- Sc2Fe3Si in P63/mmc, neutral scandium monovacancy, Sc-rich chemical potentials: r²SCAN formation energy 3.5 eV
- La2Au3Ga4Sn in P-4m2, neutral Au vacancy, site 2g at 0 0.5 0.62, Au-rich: r²SCAN (remark: ends as Ga on Au's site beside a vacancy of Ga) formation energy 1.0 eV
- Cu2MoTe4 in I-4, neutral Cu vacancy, 35-atom cell, from the pure elements: r²SCAN (remark: doubtful: it includes the strain energy of another functional's geometry) formation energy 1.0 eV
- hexagonal Mn3Sn in P63/mmc, neutral manganese monovacancy, Mn-rich chemical potentials: r²SCAN formation energy 0.6 eV
- SrRu2O8 in R-3, neutral Ru vacancy, Ru-rich: r²SCAN formation energy 4.4 eV
- La4Y2O9 in Cm, neutral lanthanum monovacancy (site 1 of 4), vs. pure elements, 30 atoms/cell: SCAN+rVV10 (remark: doubtful: it includes the strain energy of another functional's geometry) formation energy 13.4 eV
- Ac2O3 (actinium(III) oxide) in P-3m1, neutral oxygen self-interstitial, Ac-rich case, periodic cell with 30 atoms: MACE-MPA-0+D3(BJ) (machine-learned potential) formation energy 6.0 eV
- Ca3Ge2S2 in R-3m, neutral sulfur monovacancy, S-rich chemical potentials: r²SCAN formation energy 5.3 eV